* Cr2AsSe (P-6m2): r²SCAN energy above hull 11 meV/atom, cohesive energy 3.65 eV/atom, states at Fermi level 0.22 per eV per atom, unenhanced Sommerfeld coefficient 2.04 mJ/(mol K²), density 5.94 g/cm³
* orthorhombic Y2Pd5Au (Pbam, no. 55): r²SCAN energy above hull 0.0 meV/atom, cohesive energy 4.93 eV/atom, states at Fermi level 0.18 per eV per atom, unenhanced Sommerfeld coefficient 3.36 mJ/(mol K²), density 10.8 g/cm³, formation energy with spin-orbit coupling -0.908 eV/atom
* orthorhombic HfTa2P (Cmcm, no. 63): r²SCAN energy above hull 3 meV/atom, cohesive energy 7.21 eV/atom, states at Fermi level 0.39 per eV per atom, unenhanced Sommerfeld coefficient 3.68 mJ/(mol K²), density 13.8 g/cm³, formation energy with spin-orbit coupling -0.803 eV/atom
* orthorhombic Mn4Ni3Al (Immm, no. 71): PBEsol+DMFT electronic heat capacity coefficient γ 62.144 mJ/(mol K²)
* tetragonal Hf2NbGe (P4/mmm, no. 123): PBEsol+DMFT electronic heat capacity coefficient γ 8.520 mJ/(mol K²)
* monoclinic Li6H5F (C2/m, no. 12): PET-OMAD-S (machine-learned potential) (remark: doubtful) mean linear thermal expansion coefficient at 300 K 27.07 10⁻⁶/K, mean Grüneisen parameter at 300 K 1.177, heat capacity at constant pressure at 300 K 181.9 J/(mol K), entropy at 298.15 K 128.3 J/(mol K)
* triclinic barium hexafluoroarsenate (Ba(AsF6)2) (P1, no. 1): r2SCAN+rVV10 isochoric heat capacity (50 K) 80 J/(mol K), isochoric heat capacity (100 K) 142 J/(mol K), isochoric heat capacity (200 K) 237 J/(mol K), isochoric heat capacity (298 K) 291 J/(mol K), isochoric heat capacity (600 K) 348 J/(mol K), isochoric heat capacity (1000 K) 364 J/(mol K)
* tetragonal MgIrGa (I4mm, no. 107): r²SCAN cohesive energy 4.34 eV/atom, states at Fermi level 0.33 per eV per atom, unenhanced Sommerfeld coefficient 2.34 mJ/(mol K²), density 10.47 g/cm³, formation energy with spin-orbit coupling -0.429 eV/atom
* A15 Mo3Ge (Pm-3n, no. 223): r²SCAN mean linear thermal expansion coefficient at 300 K 6.387 10⁻⁶/K, mean Grüneisen parameter at 300 K 1.880, heat capacity at constant pressure at 300 K 94.56 J/(mol K), entropy at 298.15 K 114.08 J/(mol K)
* triclinic AuBr2 (P-1, no. 2), temperature: 300: self-consistent phonons (a learned potential corrected by r2SCAN+rVV10, on DFT's structure as the potential relaxed it when warm) lowest static frequency in the superlattice at 300 K by SCPH in a potential corrected to r2SCAN 10 cm⁻¹, static frequency of the softest mode that doubles the cell at 300 K by SCPH in a potential corrected to r2SCAN 10 cm⁻¹, static frequency of the lowest optical mode at Γ at 300 K by SCPH in a potential corrected to r2SCAN 22 cm⁻¹, anharmonicity σ, with zero-point motion, at 300 K by SCPH in a potential corrected to r2SCAN 0.30, vibrational free energy at 300 K by SCPH in a potential corrected to r2SCAN -67.0 meV per atom, vibrational entropy at 300 K by SCPH in a potential corrected to r2SCAN 142.8 J/(mol K)
* tetragonal Mo5Ge3 (I4/mcm, no. 140): r²SCAN isochoric heat capacity (50 K) 41.6 J/(mol K), isochoric heat capacity (100 K) 116.0 J/(mol K), isochoric heat capacity (200 K) 171.2 J/(mol K), isochoric heat capacity (298 K) 185.6 J/(mol K), isochoric heat capacity (600 K) 196.0 J/(mol K), isochoric heat capacity (1000 K) 198.4 J/(mol K)
* chalcopyrite CuBSe2 (I-42d): r²SCAN mean linear thermal expansion coefficient at 300 K 8.957 10⁻⁶/K, mean Grüneisen parameter at 300 K 1.255, heat capacity at constant pressure at 300 K 85.92 J/(mol K), entropy at 298.15 K 108.36 J/(mol K)